monoclinic SnSiGe<sub>2</sub> [Pm] was studied in OFR2, where its cell volume V equals 196.3 Å³, its number of formula units Z equals 2 and its volume per atom equals 24.54 Å³.
cubic In<sub>6</sub>IrSi<sub>2</sub>O<sub>8</sub> [Fm-3m] was studied in DFT (PBE), where its volume of the unit cell equals 1044 Å³, its number of atoms in the cell equals 68 and its volume per atom equals 15.35 Å³.
Within GFN1-xTB (tight binding), monoclinic Al<sub>3</sub>Ga<sub>3</sub>AsP<sub>5</sub> [Cm] is found to have a volume of the conventional unit cell (24 atoms) of 527.8 Å³ and a volume per atom of 21.99 Å³.
Al2Si2O5(OH)4 [P1] was studied in r2SCAN+rVV10, where its unit cell volume equals 162.0 Å³ and its number of formula units Z equals 1.
Within r2SCAN+rVV10, CrBr2Cl [C2/m] is found to have a cell volume (16 atoms) of 406.1 Å³.
Within r2SCAN+D4, monoclinic niobium iodide NbI<sub>4</sub> [C2/m] is found to have a unit cell volume of 744.2 Å³ and a number of formula units Z of 4.
tetragonal Ta<sub>2</sub>Ni<sub>2</sub>Rh intermetallic [P4/mbm] was studied in DFT (r2SCAN), where its conventional cell volume equals 140.1 Å³ and its number of formula units Z equals 2.
cubic MnPtCoAl intermetallic [F-43m] was studied in OFR2, where its cell volume equals 207.7 Å³ and its number of atoms in the cell equals 16.
Within DFT (r2SCAN), rock-salt KCl [Fm-3m] is found to have a volume of the conventional unit cell of 248.7 Å³, a number of formula units Z of 4 and a volume per atom of 31.09 Å³.
Within r2SCAN-L, tetragonal PdAuAgIn intermetallic [I-4m2] is found to have a unit cell volume of 142.7 Å³, a number of atoms in the cell of 8 and a volume per atom of 17.84 Å³.
rhombohedral Nb<sub>2</sub>W<sub>5</sub> intermetallic [R-3m] was studied in DFT (PBEsol), where its unit cell volume (hexagonal axes, 21 atoms) equals 339.0 Å³.
Within rev-vdW-DF2, 2H-WSe<sub>2</sub> is found to have a unit cell volume (Z = 2) of 124.9 Å³ and a volume per atom of 20.82 Å³.
monoclinic In<sub>8</sub>P<sub>3</sub>As<sub>5</sub> [Pm] was studied in DFT (PBEsol), where its unit cell volume equals 434.7 Å³, its number of formula units Z equals 1 and its volume per atom equals 27.17 Å³.
hexagonal indium sulfide InS [P6<sub>3</sub>/mmc] was studied in r2SCAN+D3(BJ), where its conventional cell volume equals 211.7 Å³, its number of formula units Z equals 4 and its volume per atom equals 26.46 Å³.
rhombohedral AlPrO<sub>3</sub> was studied in DFT (PBEsol), where its volume of the conventional unit cell (hexagonal axes) equals 314.2 Å³, its number of formula units Z equals 6 and its volume per atom equals 10.47 Å³.
InTaO4 [Cmmm] was studied in DFT (r2SCAN), where its cell volume V (12 atoms) equals 149.0 Å³ and its volume per atom equals 12.42 Å³.
rhombohedral In<sub>4</sub>ZnP<sub>4</sub>Se [R3m] was studied in DFT (r2SCAN), where its volume of the unit cell (hexagonal axes, Z = 3) equals 758.0 Å³ and its volume per atom equals 25.27 Å³.
Within DFT (PBEsol), cubic Pb<sub>4</sub>Rh<sub>4</sub>TiHf<sub>3</sub>Li<sub>4</sub> [P-43m] is found to have a unit-cell volume of 264.4 Å³, a number of formula units Z of 1 and a volume per atom of 16.52 Å³.
Within MACE-MPA-0+D3(BJ) (machine-learned potential), tetragonal PbZrHfSiO<sub>8</sub> [I-4m2] is found to have a unit cell volume (24 atoms) of 301.2 Å³ and a volume per atom of 12.55 Å³.
Within LDA+U, tetragonal magnesium yttrium platinum germanide MgYPtGe<sub>2</sub> [I-4m2] is found to have a unit cell volume of 178.7 Å³ and a number of formula units Z of 2.
Within r2SCAN+rVV10, monoclinic NaBO<sub>2</sub> [P2<sub>1</sub>] is found to have a cell volume (Z = 2) of 80.72 Å³ and a volume per atom of 10.09 Å³.
CaNbB4 [P6/mmm] was studied in DFT (r2SCAN), where its volume of the unit cell (Z = 1) equals 62.81 Å³.
Within r2SCAN0, orthorhombic AlCsSiO<sub>4</sub> [Pna2<sub>1</sub>] is found to have a conventional cell volume of 452.5 Å³, a number of atoms in the cell of 28 and a volume per atom of 16.16 Å³.
monoclinic SnGe<sub>3</sub>S<sub>4</sub> [Pm] was studied in optB88-vdW, where its unit cell volume equals 185.0 Å³, its number of formula units Z equals 1 and its volume per atom equals 23.12 Å³.
Within SevenNet-l3i5 (machine-learned potential), tetragonal zinc aluminum oxide Zn<sub>2</sub>AlO<sub>4</sub> [I4/mmm] is found to have a unit cell volume (14 atoms) of 143.8 Å³.
monoclinic ZrHfCN [P2/m] was studied in DFT (PBEsol), where its volume of the conventional unit cell equals 96.47 Å³ and its number of atoms in the cell equals 8.
Within DFT (LDA), AuInSn [P63mc] is found to have a unit cell volume (6 atoms) of 138.4 Å³.
trigonal Re<sub>2</sub>W<sub>2</sub>S<sub>7</sub>Se [P3m1] was studied in rVV10, where its volume of the unit cell equals 225.2 Å³ and its number of atoms in the cell equals 12.
Within HSE06+D3, triclinic C<sub>3</sub>H<sub>7</sub>PO<sub>2</sub> [P-1] is found to have a unit-cell volume (Z = 2) of 274.5 Å³.
Within DFT (PBE), orthorhombic SiO<sub>2</sub> [Pna2<sub>1</sub>] is found to have a unit cell volume (Z = 4) of 185.5 Å³.
tetragonal calcium zinc tungsten oxide Ca<sub>2</sub>ZnWO<sub>6</sub> [I4/m] was studied in MACE-MPA-0 (machine-learned potential), where its volume of the conventional unit cell equals 246.7 Å³ and its number of atoms in the cell equals 20.
Within DFT (r2SCAN), Pb2Cr3As2O2 [I-4m2] is found to have a unit-cell volume of 310.3 Å³, a number of atoms in the cell of 18 and a volume per atom of 17.24 Å³.